We ran r2SCAN on ScMn6Ge6 (space group P6/mmm) and found that its total magnetic moment is 0.00 μB/formula unit.

We ran r2SCAN+rVV10 on Ti3Cu4 (space group I4/mmm) and found that its total magnetic moment is 0.43 μB/formula unit.

When Pb2BiBrCl6 (space group Immm) is calculated with r2SCAN+rVV10, the total magnetic moment is 0.00 μB/formula unit.

We ran r2SCAN+rVV10 on MgZnO2 (space group R-3m) and found that its total magnetic moment is 0.00 μB/formula unit.